First-principles data

1. HfMoZr2Si4 (Pmmm), on the lattice of HfMoW2Si4: PBEsol average DOS within approximately ±0.2 eV of the Fermi level 0.462 states/eV per atom
2. WMoIrAl (F-43m): LDA average DOS within approximately ±0.2 eV of the Fermi level 0.337 states/eV per atom, average Fermi velocity 3.616 10⁵ m/s
3. ZrPdGe2 (P4/nmm), on the lattice of ZrAuGe2: r2SCAN (remark: doubtful) average DOS within approximately ±0.2 eV of the Fermi level 0.591 states/eV per atom
4. orthorhombic CoTeI (Pmmn): LDA average DOS within approximately ±0.2 eV of the Fermi level 0.509 states/eV per atom, Hill-averaged shear modulus GH 24.51 GPa, VRH-averaged elastic modulus E 59.87 GPa, ν_VRH 0.221
5. trigonal MgCd2Sb2 (P-3m1): PBEsol average DOS within approximately ±0.2 eV of the Fermi level 0.229 states/eV per atom
6. trigonal Cs2AlF6 (P-3m1), pressure: 15 GPa: PBEsol average DOS within approximately ±0.2 eV of the Fermi level 0.971 states/eV per atom, Hill-averaged shear modulus GH 25.41 GPa, VRH-averaged elastic modulus E 70.41 GPa, C11 130.8 GPa, C12 81.79 GPa, C13 94.11 GPa
7. orthorhombic Ba2Rh2Zn (Immm): r2SCAN+D3(BJ)-ATM average DOS within approximately ±0.2 eV of the Fermi level 0.361 states/eV per atom
8. rhombohedral In4AlPSb4 (R3m): WC average DOS within approximately ±0.2 eV of the Fermi level 0.038 states/eV per atom
9. C54-titanium disilicide, -2.4% [100] uniaxial strain: PBEsol average DOS within approximately ±0.2 eV of the Fermi level 0.369 states/eV per atom, E_strained − E_unstrained 8.193 meV/atom, uniaxial stress (tension positive) -8.253 GPa
10. orthorhombic Ti5Fe (Cmmm): HSE06 average DOS within approximately ±0.2 eV of the Fermi level 0.655 states/eV per atom
11. tetragonal Lu4CuIn3 (P4/mmm), under biaxial strain of +2.4% in the (001) plane, other dimensions fixed: r2SCAN (remark: doubtful) average DOS within approximately ±0.2 eV of the Fermi level 0.604 states/eV per atom, E_strained − E_unstrained 10.06 meV/atom
12. Zr2SSeTe2 (P3m1), -3% biaxial strain in the (0001) plane: rVV10 average DOS within approximately ±0.2 eV of the Fermi level 0.291 states/eV per atom, E_strained − E_unstrained 15.58 meV/atom, mean in-plane stress σ∥ (positive = tensile) -2.998 GPa
13. tetragonal Fe3CoMnNi (P4mm), -1.6% biaxial strain parallel to (001): PBEsol+SOC average DOS within approximately ±0.2 eV of the Fermi level 1.366 states/eV per atom, maximum local spin moment 2.686 Bohr magnetons, largest orbital moment magnitude on any atom 0.068 Bohr magnetons
14. Ti2MoCu (Fm-3m), (110) surface, 4.3 Å film: HSE06 average DOS within approximately ±0.2 eV of the Fermi level 0.829 states/eV per atom
15. hexagonal Zr2NbC (P-6m2): BEEF-vdW average DOS within approximately ±0.2 eV of the Fermi level 1.029 states/eV per atom
16. tetragonal Au4Zn5 (I4/mmm), at the lattice parameters of Cu4Zn5: r2SCAN average DOS within approximately ±0.2 eV of the Fermi level 0.187 states/eV per atom
17. orthorhombic Ta5V (Cmmm), under biaxial strain of +2.25% in the (010) plane, other dimensions fixed: MS-PBEl average DOS within approximately ±0.2 eV of the Fermi level 1.520 states/eV per atom
18. rhombohedral CaBi2NbO6 (R3): MS2 average DOS within approximately ±0.2 eV of the Fermi level 0.214 states/eV per atom
19. tetragonal VMo8 (I4/mmm), +0.8% biaxial strain parallel to (001): LDA average DOS within approximately ±0.2 eV of the Fermi level 0.560 states/eV per atom, E_strained − E_unstrained 3.240 meV/atom, mean in-plane stress σ∥ (positive = tensile) 4.214 GPa
20. hexagonal Ti3Ni2In3 (P-62m): r2SCAN average DOS within approximately ±0.2 eV of the Fermi level 0.673 states/eV per atom, DOS spin polarization near EF 26.89 %, maximum local spin moment 0.333 Bohr magnetons
21. rhombohedral W4Mo3 (R-3m): r2SCAN+rVV10 average DOS within approximately ±0.2 eV of the Fermi level 0.461 states/eV per atom
22. MgPd2Cu, film, in (110) orientation,, thickness ~11 Å, Au replacing the outermost Cu atoms: PBEsol average DOS within approximately ±0.2 eV of the Fermi level 0.252 states/eV per atom
23. tetragonal MgTiZn (P4/nmm), at the lattice parameters of MgHfZn: PBEsol average DOS within approximately ±0.2 eV of the Fermi level 0.729 states/eV per atom
24. tetragonal Cu3AuZn4 (P4/mmm), at the lattice parameters of Pt3AuZn4: WC average DOS within approximately ±0.2 eV of the Fermi level 0.280 states/eV per atom
25. Ta2Mo3N5 (P-6m2): optPBE-vdW average DOS within approximately ±0.2 eV of the Fermi level 0.455 states/eV per atom
26. tetragonal AgPt (P4/nmm): vdW-DF-cx average DOS within approximately ±0.2 eV of the Fermi level 0.867 states/eV per atom, average Fermi velocity 4.072 10⁵ m/s
27. Ba4PdCuZn2 (P-6m2): rVV10 average DOS within approximately ±0.2 eV of the Fermi level 0.905 states/eV per atom, Hill-averaged shear modulus GH 7.01 GPa, VRH-averaged elastic modulus E 18.57 GPa, C11 34.89 GPa, C12 17.90 GPa, C13 9.97 GPa
28. Al4NAs3 (Pmm2), on the lattice of Ga4NAs3: SOGGA average DOS within approximately ±0.2 eV of the Fermi level 0.048 states/eV per atom
29. hexagonal niobium monosulfide (P-6m2), +2.25% biaxial strain parallel to (0001): rSCAN average DOS within approximately ±0.2 eV of the Fermi level 0.654 states/eV per atom, average Fermi velocity 5.332 10⁵ m/s
30. tetragonal ordered Zn0.5Mg0.5S (P4/mmm): WC average DOS within approximately ±0.2 eV of the Fermi level 0.179 states/eV per atom, average Fermi velocity 2.558 10⁵ m/s
31. tetragonal CoNi2Ga3 (P4/mmm): PBEsol average DOS within approximately ±0.2 eV of the Fermi level 0.552 states/eV per atom, Hill-averaged shear modulus GH 51.71 GPa, VRH-averaged elastic modulus E 141.8 GPa, C11 220.1 GPa, C12 161.8 GPa, C13 174.6 GPa
32. cubic TiNb3 (Fm-3m): PBEsol+SOC average DOS within approximately ±0.2 eV of the Fermi level 1.731 states/eV per atom, average Fermi velocity 4.173 10⁵ m/s